First-principles data

r2SCAN+rVV10 run on Fm-3m CaSe(100) on F-43m GaAs(100), fit 2 finished: work of separation = 0.754 J m⁻², shortest distance across the interface = 2.75 Å, interface dipole potential = -1.15 eV
r2SCAN+rVV10 run on tetragonal NbTe₄ (100)/tetragonal ZnSnAs₂ (110) stack (remark: this method failed a lab check: work of separation) finished: work of separation = 0.441 J m⁻²
r2SCAN+rVV10 run on tetragonal SrWO₄ (001)/cubic CuCl (100) stack finished: work of separation = 0.574 J m⁻², shortest distance across the interface = 2.21 Å, interface dipole potential = -0.756 eV
r2SCAN+rVV10 run on α-Al (111)/monoclinic Te₂O₅ (001) stack (remark: this method failed a lab check: work of separation) finished: work of separation = 3.00 J m⁻²
r2SCAN+rVV10 run on trigonal ZrTe₂ (0001)/cubic TaN (100) stack finished: work of separation = 1.02 J m⁻², shortest distance across the interface = 2.92 Å, contact potential difference Φ(ZrTe₂) − Φ(TaN) = 1.92 eV
r2SCAN+rVV10 run on orthorhombic Si₂N₂O (110)/β-TeO₃ (011̄2) stack finished: work of separation = 2.68 J m⁻², shortest distance across the interface = 1.44 Å, interface dipole potential = -2.75 eV
r2SCAN+rVV10 run on rock-salt MgO (100)/rhombohedral B₆As (101̄1) stack finished: work of separation = 0.43 J m⁻², shortest distance across the interface = 2.74 Å, interface dipole potential = -0.22 eV
r2SCAN+rVV10 run on cubic CsH (110)/trigonal Li₂ZrF₆ (101̄0) stack finished: work of separation = 0.38 J m⁻², shortest distance across the interface = 1.86 Å, interface dipole potential = -0.86 eV
r2SCAN+rVV10 run on fcc Pd (110)/α-NdB₃O₆ (101̄) stack (remark: this method failed a lab check: work of separation) finished: work of separation = 0.94 J m⁻²
r2SCAN+rVV10 run on cubic PbTe (111)/hexagonal MoTe₂ (0001) stack finished: work of separation = 0.29 J m⁻², shortest distance across the interface = 3.42 Å, interface dipole potential = -0.03 eV
r2SCAN+rVV10 run on cubic ScPt₃ (100)/tetragonal PdHg (111) stack finished: work of separation = 3.02 J m⁻², shortest distance across the interface = 2.55 Å, contact potential difference Φ(ScPt₃) − Φ(PdHg) = 0.05 eV
r2SCAN+rVV10 run on orthorhombic Ag₂BaSnS₄ (001)/cubic C (100) stack finished: work of separation = 1.36 J m⁻², shortest distance across the interface = 1.81 Å, interface dipole potential = -0.588 eV
r2SCAN+rVV10 run on trigonal MgCl₂ (0001)/monoclinic SrSiO₃ (101̄) stack finished: work of separation = 0.440 J m⁻², shortest distance across the interface = 1.92 Å, interface dipole potential = 1.57 eV
r2SCAN+rVV10 run on Fm-3m Co(110) on I-42d CdSnAs2(110) (remark: this method failed a lab check: work of separation) finished: work of separation = 2.56 J m⁻²
r2SCAN+rVV10 run on Ti-ended Ti₂GaC (0001) with a W (110) overlayer finished: work of separation = 5.85 J m⁻², work of adhesion (capped at twice the metal surface energy) = 5.85 J m⁻², Young's contact angle = 60.3 °, interfacial distance = 2.33 Å
r2SCAN+rVV10 run on fluorite-type PrH₂ (111)/hexagonal AlN (101̄0) stack (remark: this method failed a lab check: work of separation) finished: work of separation = 1.53 J m⁻²
r2SCAN+rVV10 run on orthorhombic Ti₃B₄ (001)/fcc Cu (110) stack, coincidence cell 3 finished: work of separation = 3.36 J m⁻², shortest distance across the interface = 2.08 Å, contact potential difference Φ(Ti₃B₄) − Φ(Cu) = -0.804 eV
r2SCAN+rVV10 run on hexagonal LaCu₂ (0001)/cubic ScPd₃ (111) stack finished: work of separation = 3.01 J m⁻², shortest distance across the interface = 2.43 Å, contact potential difference Φ(LaCu₂) − Φ(ScPd₃) = -0.196 eV
r2SCAN+rVV10 run on P4/nmm BaHfN2(001) on C2/m Ga2O3(100) finished: work of separation = 0.944 J m⁻², shortest distance across the interface = 2.02 Å, interface dipole potential = -2.72 eV
r2SCAN+rVV10 run on orthorhombic antiperovskite Sr₃SiO (001)/cubic Ge (110) stack, coincidence cell 2 finished: work of separation = 1.82 J m⁻², shortest distance across the interface = 2.29 Å, interface dipole potential = -2.49 eV
r2SCAN+rVV10 run on P63/mmc MoTe2(0001) on P-4m2 InGaSb2(112) [zincblende (110)] finished: work of separation = 0.24 J m⁻², shortest distance across the interface = 3.75 Å, interface dipole potential = 0.02 eV
r2SCAN+rVV10 run on tetragonal MoSi₂ (101)/β-SiB₃ (010) stack (remark: this method failed a lab check: work of separation) finished: work of separation = 2.85 J m⁻²
r2SCAN+rVV10 run on tetragonal AlInP₂ (112) [zincblende (110)]/tetragonal BaSrTi₂O₆ (100) [perovskite (110)] stack finished: work of separation = 1.38 J m⁻², shortest distance across the interface = 1.81 Å, interface dipole potential = 1.80 eV
r2SCAN+rVV10 run on cubic ZrRu (100)/hexagonal WN (101̄0) stack finished: work of separation = 4.23 J m⁻², shortest distance across the interface = 2.11 Å, contact potential difference Φ(ZrRu) − Φ(WN) = -0.76 eV
r2SCAN+rVV10 run on tetragonal Cu₂HgSiTe₄ (001)/cubic InP (100) stack, coincidence cell 2 finished: work of separation = 1.34 J m⁻², shortest distance across the interface = 2.24 Å, interface dipole potential = -0.597 eV
r2SCAN+rVV10 run on rhombohedral LaAlO₃ (101̄4)/cubic GaP (110) stack finished: work of separation = 1.62 J m⁻², shortest distance across the interface = 1.95 Å, interface dipole potential = -1.85 eV
r2SCAN+rVV10 run on cubic NbN (100)/rhombohedral Ni₃Se₂ (101̄1) stack finished: work of separation = 1.37 J m⁻², shortest distance across the interface = 1.94 Å, contact potential difference Φ(NbN) − Φ(Ni₃Se₂) = -1.46 eV
r2SCAN+rVV10 run on cubic CsF (100)/monoclinic As₂Se₃ (010) stack finished: work of separation = 0.256 J m⁻², shortest distance across the interface = 3.15 Å, interface dipole potential = -0.478 eV
r2SCAN+rVV10 run on body-centered tetragonal In (101)/cubic RbGeI₃ (110) stack (remark: this method failed a lab check: work of separation) finished: work of separation = 0.25 J m⁻²
r2SCAN+rVV10 run on P4/nmm Ta2Se(001) on Fm-3m PbS(100) (remark: this method failed a lab check: work of separation) finished: work of separation = 0.43 J m⁻²
r2SCAN+rVV10 run on Co(0001) on HfO2(100) (polar orthorhombic hafnia structure) (remark: this method failed a lab check: a work of adhesion's change between two substrates) finished: work of separation = 1.40 J m⁻², work of adhesion (capped at twice the metal surface energy) = 1.40 J m⁻², Young's contact angle = 117 °
r2SCAN+rVV10 run on cubic YP (100)/cubic GaP (110) stack (remark: this method failed a lab check: work of separation) finished: work of separation = 0.649 J m⁻²